Q: What does r2SCAN+U give for MgCoGe2O6 [P-1]?
A: The electron effective mass m* is 0.37 m_e.

Q: What does PBEsol give for PbGe2S2Se [Cmc21]?
A: The electron effective mass m* is 0.18 m_e.

Task: estimate the r2SCAN+rVV10 result for KRbLaYS4 [P2/m] (remark: doubtful).
Answer: electron effective mass m* 0.60 m_e

Q: What does r2SCAN-L give for ordered MgS0.25Se0.5Te0.25 [I-42m]?
A: The electron effective mass m* is 0.24 m_e.